{"formula": "ilmenite-type ZnTiO3", "sg": "R-3", "case": "Ir_Ti center, 1/8 substitution", "lab value": "undoped ZnTiO3 (R-3): band gap 3.06 eV", "xc": "AM05", "remark": "doubtful", "theoretical maximum gap around the Fermi energy [eV]": 1.499}